Calculations on CBiO3 (R-3m) with rVV10 yield a conventional cell volume (hexagonal axes, Z = 6) of 417.8 Å³.

Calculations on Ga5As5H5I2BrCl2 (Pmn21) with HSE06+D3 yield a unit cell volume of 890.0 Å³, a number of atoms in the cell of 40 and a volume per atom of 22.25 Å³.

With GGA-PBEsol, we obtain for PdAuBi8 (C222) a unit cell volume (20 atoms) of 565.3 Å³ and a volume per atom of 28.26 Å³.

Calculations on Li2SO4 (Fd-3m) with r²SCAN yield a unit cell volume of 491.1 Å³, a number of atoms in the cell of 56 and a volume per atom of 8.770 Å³.

With r²SCAN, we obtain for BaAlSn3 (C2/m) a volume of the conventional unit cell (Z = 4) of 628.8 Å³ and a volume per atom of 31.44 Å³.

Calculations on Sr2TiRuO6 (P4/mmm) with MACE-MPA-0 (machine-learned potential) yield a unit cell volume (Z = 1) of 124.5 Å³.

Calculations on YCu5S4 (P21/c) with r2SCAN+rVV10 yield a unit cell volume of 662.8 Å³ and a number of atoms in the cell of 40.

Calculations on Sb2Se2S (R-3m) with r2SCAN+rVV10 yield a cell volume V (hexagonal axes, Z = 3) of 392.6 Å³ and a volume per atom of 26.17 Å³.

With HSE, we obtain for AgBiO2 (R-3m) a unit cell volume (hexagonal axes) of 220.9 Å³ and a number of formula units Z of 3.

Calculations on YSc2In2N5 (I4mm) with r²SCAN yield a volume of the conventional unit cell (20 atoms) of 253.3 Å³.

With r2SCAN+U, we obtain for NiCoIr2O6 (P21/m) a unit-cell volume of 215.4 Å³, a number of formula units Z of 2 and a volume per atom of 10.77 Å³.

With r²SCAN, we obtain for Ra4AcIr3O12 (C2/m) a unit cell volume of 649.2 Å³ and a number of atoms in the cell of 40.

With GGA-PBEsol, we obtain for Co2AlSi (P4/mmm) a volume of the conventional unit cell (4 atoms) of 43.09 Å³ and a volume per atom of 10.77 Å³.

With LDA, we obtain for ScGe2SbTe5 (P3m1) a conventional cell volume (Z = 1) of 250.4 Å³ and a volume per atom of 27.82 Å³.

Calculations on VPd2Ag (P4/mmm) with HISS yield a unit-cell volume of 60.19 Å³, a number of atoms in the cell of 4 and a volume per atom of 15.05 Å³.

With MACE-MPA-0+D3(BJ) (machine-learned potential), we obtain for Mg3As2 (Pn-3m) a unit cell volume of 234.1 Å³ and a number of formula units Z of 2.